Sc10Bi3Sb5Te2 [Amm2] by PET-OMat-S (machine-learned potential) => unit cell volume 1046 Å³, number of formula units Z 2
gamma-Mg2GeO4 by HSE06 => cell volume V 559.9 Å³, number of formula units Z 8, volume per atom 9.998 Å³
orthorhombic RuIn2 [Fddd] by r²SCAN => unit cell volume (Z = 8) 439.4 Å³
orthorhombic GaAl2N3 [Amm2] by PET-MAD-S 1.6 (machine-learned potential) => cell volume V 244.8 Å³, number of atoms in the cell 24
L12 CoNi3 by r²SCAN => conventional cell volume 42.60 Å³, number of atoms in the cell 4
cubic GaN by WC => unit cell volume 92.35 Å³, number of atoms in the cell 8
orthorhombic Ba2CuS3 [Immm] by r²SCAN+SOC => unit cell volume 323.3 Å³, number of atoms in the cell 12
γ-In2S3 by PET-MAD-S 1.6 (machine-learned potential) => cell volume (5 atoms) 115.7 Å³
tetragonal Mn4Fe2PbSi [P-4m2] by PBEsol (remark: doubtful) => unit cell volume 97.81 Å³, number of formula units Z 1
tetragonal SnZnSeTe [P4/mmm] by LDA => cell volume V (Z = 1) 96.44 Å³
orthorhombic CuInSnS4 [Imma] by r²SCAN => volume of the unit cell 582.7 Å³, number of formula units Z 4
triclinic Co3Fe4(PO4)6 [P-1] by r²SCAN+U => volume of the conventional unit cell (Z = 1) 409.6 Å³
trigonal Ga2SiO3 [P-31m] by r²SCAN => volume of the conventional unit cell 149.8 Å³, number of atoms in the cell 12
orthorhombic Ni2CuIn [Amm2] by PET-OMat-S (machine-learned potential) => volume of the conventional unit cell 213.4 Å³, number of formula units Z 4, volume per atom 13.34 Å³
orthorhombic Ba2BeO3 [Cmc2_1] by r²SCAN => volume of the unit cell (Z = 4) 452.6 Å³
monoclinic Li2MgZrSe4 [P2/m] by r²SCAN => unit cell volume (Z = 1) 165.4 Å³